{"formula": "Pb", "sg": "Fm-3m", "xc": "PET-OMAD-S (machine-learned potential)", "mean coefficient of linear thermal expansion at room temperature [10⁻⁶/K]": 31.48, "heat-capacity-weighted average of the mode Grüneisen parameters at room temperature": 2.679, "heat capacity Cp at room temperature [J/(mol K)]": 26.73, "third-law entropy at 298.15 K [J/(mol K)]": 64.96, "experiment": "linear thermal expansion coefficient = 29 10⁻⁶/K (at STP), Grüneisen parameter = 2.73 (298 K, from thermal expansion data), heat capacity = 26.9 J/(mol K) (face-centered cubic), standard entropy = 64.81 J/(mol K) (298.15 K)"}